According to PBEsol, TiMoGe (Pmm2, orthorhombic) has a volume of the conventional unit cell (Z = 2) of 91.59 Å³.

According to PBEsol, chalcopyrite silver aluminum diselenide has a unit cell volume (Z = 4) of 385.5 Å³.